DFT results

r2SCAN+rVV10 run on tetragonal Ca2SnSb4 in P-4m2 finished: mean imaginary part of the interband dielectric function from 800 to 2500 nm = 13
DFT (r2SCAN) run on rhombohedral Ta3C2 in R-3m finished: mean imaginary part of the interband dielectric function from 800 to 2500 nm = 30
DFT (r2SCAN) run on tetragonal Ti4GaAs in P4/mcc finished: mean imaginary part of the interband dielectric function from 800 to 2500 nm = 35
DFT (r2SCAN) run on Pt2AgIn in Cmmm finished: mean imaginary part of the interband dielectric function from 800 to 2500 nm = 19
DFT (r2SCAN) run on tetragonal SrLaMg2Rh in P4/mmm finished: mean imaginary part of the interband dielectric function from 800 to 2500 nm = 23
DFT (r2SCAN) run on Ag2Au8Bi in C2/m finished: mean imaginary part of the interband dielectric function from 800 to 2500 nm = 55
r2SCAN+rVV10 run on rhombohedral Y8AsTe4S3 in R-3m finished: mean imaginary part of the interband dielectric function from 800 to 2500 nm = 24
DFT (r2SCAN) run on tetragonal LaMgPd6 in P4/mmm finished: mean imaginary part of the interband dielectric function from 800 to 2500 nm = 22